Computed values

1. Pb₃(AsO₄)₂ in P2₁/c: r²SCAN elastic constant C11 108 GPa, elastic constant C12 34.6 GPa, elastic constant C13 30.0 GPa, elastic constant C22 53.3 GPa, elastic constant C23 32.0 GPa, elastic constant C33 100 GPa
2. MgMn₆As₄ in P6̄m2: r²SCAN elastic constant C11 135 GPa, elastic constant C12 31.2 GPa, elastic constant C13 35.1 GPa, elastic constant C33 120 GPa, elastic constant C44 27.8 GPa
3. Mg₄Pd₇Si₆ in Im3̄m: r²SCAN elastic constant C11 218 GPa, elastic constant C12 81.6 GPa, elastic constant C44 74.9 GPa
4. MgCdS2 in C2/m: r²SCAN elastic constant C44 17.1 GPa, elastic constant C55 24.7 GPa, elastic constant C66 23.1 GPa, elastic constant C15 -0.3 GPa, elastic constant C25 -13.4 GPa, elastic constant C35 -1.4 GPa
5. CaHfS3 in Pnma: r²SCAN elastic constant C11 167 GPa, elastic constant C12 40.3 GPa, elastic constant C13 61.3 GPa, elastic constant C22 158 GPa, elastic constant C23 36.8 GPa, elastic constant C33 113 GPa
6. Pd₂Au₂Zn₅ in P1̄: r²SCAN elastic constant C24 21.3 GPa, elastic constant C25 2.4 GPa, elastic constant C26 1.0 GPa, elastic constant C34 -4.2 GPa, elastic constant C35 -16.2 GPa, elastic constant C36 -9.6 GPa
7. Ti₆AgSn in P6̄m2: r²SCAN elastic constant C11 165 GPa, elastic constant C12 105 GPa, elastic constant C13 61.1 GPa, elastic constant C33 208 GPa, elastic constant C44 37.6 GPa
8. Na₂(NH₃)₂B₁₂H₁₂ in P3̄m1: r²SCAN+rVV10 elastic constant C11 30.8 GPa, elastic constant C12 15.5 GPa, elastic constant C13 8.4 GPa, elastic constant C33 28.5 GPa, elastic constant C44 3.4 GPa, elastic constant C14 -0.7 GPa
9. layered LiFe(SO₄)(OH): r²SCAN+U elastic constant C44 36.3 GPa, elastic constant C55 42.1 GPa, elastic constant C66 30.8 GPa, elastic constant C15 23.7 GPa, elastic constant C25 10.2 GPa, elastic constant C35 7.6 GPa
10. InMoO4 in P21/c: r²SCAN+U elastic constant C46 14.5 GPa
11. Ba₈CuGa₂ in C2/m: r²SCAN elastic constant C11 18.8 GPa, elastic constant C12 10.2 GPa, elastic constant C13 8.7 GPa, elastic constant C22 26.1 GPa, elastic constant C23 8.7 GPa, elastic constant C33 21.8 GPa
12. Zr₄C₂SbSe in P6̄m2: r²SCAN elastic constant C11 222 GPa, elastic constant C12 121 GPa, elastic constant C13 102 GPa, elastic constant C33 268 GPa, elastic constant C44 116 GPa
13. CuAl5Te8 in C2: r²SCAN+rVV10 and r²SCAN elastic constant C11 73.5 GPa, elastic constant C12 29.1 GPa, elastic constant C13 11.1 GPa, elastic constant C22 57.0 GPa, elastic constant C23 28.7 GPa, elastic constant C33 73.2 GPa
14. SrLaCuTe₃ in Cmcm: r²SCAN+rVV10 (remark: elastically unstable) elastic constant C44 -0.5 GPa, elastic constant C55 23.1 GPa, elastic constant C66 29.3 GPa
15. C₆H₁₂N₂O₇P₂ in P1̄: r²SCAN+rVV10 elastic constant C24 1.2 GPa, elastic constant C25 2.1 GPa, elastic constant C26 -1.6 GPa, elastic constant C34 0.5 GPa, elastic constant C35 5.5 GPa, elastic constant C36 -1.9 GPa
16. PtAg₂Zn in P4/mmm: r²SCAN elastic constant C11 184 GPa, elastic constant C12 138 GPa, elastic constant C13 119 GPa, elastic constant C33 186 GPa, elastic constant C44 66.1 GPa, elastic constant C66 69.7 GPa